DFT results

formula & symmetry & functional & remark & average ε$_{∞}$ & direction-averaged n(0) \\
\hline
ordered MgP$_{0.5}$As$_{1.5}$ & Cmc2$_{1}$ & r²SCAN & doubtful & 9.805 & 3.131 \\